Computed values

According to r²SCAN+rVV10 with HSE06 band edges, 1L h-BN on a cobalt disilicide (110) electrode has an electron barrier height of 3.487 eV and a hole barrier height of 2.134 eV.
According to r²SCAN+rVV10, Sr3Si2P4 (space group C2/c) has a C44 of 26.9 GPa, a C55 of 29.0 GPa, a C66 of 52.5 GPa, a C15 of 2.9 GPa, a C25 of -3.0 GPa and a C35 of 5.2 GPa.
At the r²SCAN with spin–orbit coupling level, Ag1 Al1 Cd2 Te4 (space group I-42m, #121) shows an intrinsic carrier density at 900 K of 9e+15 per cm³.
At the DFT (r2SCAN) level, Yb2AlSi2 (space group P4/mbm) shows a reflectivity at 450 nm of 50 %, a reflectivity at 550 nm of 43 %, a reflectivity at 633 nm of 45 % and a reflectivity at 650 nm of 46 %.